Q: What does r²SCAN give for KEuP4O12 (P21)?
A: The 3p-projected electron count per P site in the occupied bands is 1.1, the VBM-referenced center of mass of the occupied P 3p partial DOS is -5.70 eV, the 2p-projected electron count per O site in the occupied bands is 5.0 and the VBM-referenced center of mass of the occupied O 2p partial DOS is -2.86 eV.